Computed values

r2SCAN gives Ca2Au4Ga3Ge (calcium gold gallium germanide) (P-4m2) an energy above hull of 26 meV/atom, a cohesive energy of 3.58 eV/atom, a states at Fermi level of 0.37 per eV per atom, an unenhanced Sommerfeld coefficient of 8.7 mJ/(mol K²), a density of 9.37 g/cm³ and a formation energy with spin-orbit coupling of -0.580 eV/atom.
r2SCAN+U predicts that La4CuMn3O12 (lanthanum copper manganese oxide) (P-1) has an energy above hull of 0.0 meV/atom, a states at Fermi level of 0.07 per eV per atom, an unenhanced Sommerfeld coefficient of 3.4 mJ/(mol K²) and a density of 6.76 g/cm³.